DFT results

orthorhombic LaPd3Al5 in #63 was studied in DFT (r2SCAN), where its Vzz at the La nucleus equals -3.26 ×10²¹ V/m², its EFG asymmetry (La) equals 0.49, its magnitude of the La quadrupole coupling constant equals 16.2 MHz and its frequency of the uppermost La NQR line equals 3.39 MHz.
Within r²SCAN+rVV10, orthorhombic Na8Bi2Te in #71 is found to have a Vzz at the Bi nucleus of -11.5 ×10²¹ V/m², an EFG asymmetry (Bi) of 0.35, a magnitude of the Bi quadrupole coupling constant of 118 MHz, a frequency of the uppermost Bi NQR line of 19.4 MHz, a Vzz at the Te nucleus of 8.11 ×10²¹ V/m² and an EFG asymmetry (Te) of 0.55.
Within DFT (r2SCAN), FeNiRh in I4mm is found to have a Vzz at the Rh nucleus of 3.42 ×10²¹ V/m² and an EFG asymmetry (Rh) of 0.00.
Within DFT (r2SCAN), Sc3RuC3 in Cmcm is found to have a Vzz at the Ru nucleus of -11.5 ×10²¹ V/m², an EFG asymmetry (Ru) of 0.13, a magnitude of the Ru quadrupole coupling constant of 128 MHz and a frequency of the uppermost Ru NQR line of 38.1 MHz.
rhombohedral HfMoC2 in #160 was studied in DFT (r2SCAN), where its Vzz at the Hf nucleus equals -5.32 ×10²¹ V/m², its EFG asymmetry (Hf) equals 0.00, its magnitude of the Hf quadrupole coupling constant equals 433 MHz, its frequency of the uppermost Hf NQR line equals 92.9 MHz, its Vzz at the Mo nucleus equals -9.33 ×10²¹ V/m² and its EFG asymmetry (Mo) equals 0.00.
Within DFT (r2SCAN), tetragonal Y2TaPt4Si3 in #115 is found to have a Vzz at the Y nucleus of -3.69 ×10²¹ V/m², an EFG asymmetry (Y) of 0.23, a Vzz at the Ta nucleus of -6.94 ×10²¹ V/m², an EFG asymmetry (Ta) of 0.00, a magnitude of the Ta quadrupole coupling constant of 532 MHz and a frequency of the uppermost Ta NQR line of 114 MHz.
Within r²SCAN+rVV10, monoclinic K2Hg3Ge2Te8 in #5 is found to have a Vzz at the K nucleus of 0.42 ×10²¹ V/m², an EFG asymmetry (K) of 0.80, a magnitude of the K quadrupole coupling constant of 0.618 MHz, a frequency of the uppermost K NQR line of 0.340 MHz, a Vzz at the Ge nucleus of 2.39 ×10²¹ V/m² and an EFG asymmetry (Ge) of 0.45.
Within DFT (r2SCAN), orthorhombic Sc6Co5Ni in #65 is found to have a Vzz at the Ni nucleus of 0.54 ×10²¹ V/m², an EFG asymmetry (Ni) of 0.78, a magnitude of the Ni quadrupole coupling constant of 2.12 MHz and a frequency of the uppermost Ni NQR line of 1.16 MHz.
Within DFT (r2SCAN), hexagonal Mg3NiIn3Ge2 in #189 is found to have a Vzz at the Mg nucleus of -0.60 ×10²¹ V/m², an EFG asymmetry (Mg) of 0.24, a magnitude of the Mg quadrupole coupling constant of 2.90 MHz, a frequency of the uppermost Mg NQR line of 0.861 MHz, a Vzz at the Ni nucleus of 2.72 ×10²¹ V/m² and an EFG asymmetry (Ni) of 0.00.
orthorhombic K3Au5Tl in #74 was studied in DFT (r2SCAN), where its Vzz at the Tl nucleus equals 21.1 ×10²¹ V/m² and its EFG asymmetry (Tl) equals 0.49.
Within DFT (r2SCAN), cubic Pa2Ir6B in #225 is found to have a Vzz at the Pa nucleus of 0.00 ×10²¹ V/m² and a Vzz at the B nucleus of 0.00 ×10²¹ V/m².
Ca2MgCu3As4 in P-4m2 was studied in DFT (r2SCAN), where its Vzz at the Ca nucleus equals 0.71 ×10²¹ V/m², its EFG asymmetry (Ca) equals 0.04, its magnitude of the Ca quadrupole coupling constant equals 0.697 MHz, its frequency of the uppermost Ca NQR line equals 0.149 MHz, its Vzz at the Mg nucleus equals -0.20 ×10²¹ V/m² and its EFG asymmetry (Mg) equals 0.00.